Q: What does HSE06 give for B on Si's site in amorphous SiO2 (remark: this method failed its lab check; a learned potential made the glass; HSE06 spreads holes too much in silica)?
A: The standard deviation of the (0/-1) charge transition level above the VBM across sites is 0.44 eV.

Task: estimate the HSE06 result for a nitrogen atom occupying an oxygen site in amorphous In2O3 (remark: this method failed its lab check; a learned potential made the glass).
Answer: standard deviation of the (0/-1) charge transition level above the VBM across sites 0.29 eV

Task: estimate the HSE06 result for a calcium atom occupying a zirconium site in amorphous ZrO2 (remark: this method failed its lab check; a learned potential made the glass).
Answer: standard deviation of the (0/-1) charge transition level above the VBM across sites 0.27 eV, standard deviation of the (-1/-2) charge transition level above the VBM across sites 0.22 eV and standard deviation of the (0/-2) charge transition level above the VBM across sites 0.19 eV

Q: What does HSE06 give for an interstitial lithium atom in amorphous Nb2O5 (remark: this method failed its lab check; a learned potential made the glass; the carrier often lies away from the defect)?
A: The standard deviation of the (+1/0) charge transition level above the VBM across sites is 0.15 eV.